First-principles data

Compound & Space group & Functional & Result \\
\hline
VCr$_{3}$Pt$_{12}$ & #123 & DFT (r2SCAN) & E above hull 0.0 meV/atom; atomization energy per atom 5.60 eV per atom; D(E$_{F}$) 1.18 per eV per atom; Sommerfeld parameter γ from the bare DOS at E$_{F}$ 44.6 mJ/(mol K²); ρ 17.89 g cm⁻³; DFT+SOC formation energy -0.376 eV per atom \\
SrCu3Ru4O12 & Im-3 & DFT (r2SCAN) & E above hull 0.0 meV/atom; atomization energy per atom 4.92 eV per atom; D(E$_{F}$) 0.31 per eV per atom; Sommerfeld parameter γ from the bare DOS at E$_{F}$ 14.6 mJ/(mol K²); ρ 7.04 g cm⁻³ \\
Sc3PdSn3 & C2/m & DFT (r2SCAN) & E above hull 48 meV/atom; atomization energy per atom 4.44 eV per atom; D(E$_{F}$) 0.46 per eV per atom; Sommerfeld parameter γ from the bare DOS at E$_{F}$ 7.56 mJ/(mol K²); ρ 6.37 g cm⁻³; DFT+SOC formation energy -0.726 eV per atom \\
Sc$_{6}$Ru$_{5}$Ag & #71 & DFT (r2SCAN) & E above hull 0.0 meV/atom; atomization energy per atom 5.44 eV per atom; D(E$_{F}$) 0.55 per eV per atom; Sommerfeld parameter γ from the bare DOS at E$_{F}$ 15.5 mJ/(mol K²); ρ 7.30 g cm⁻³ \\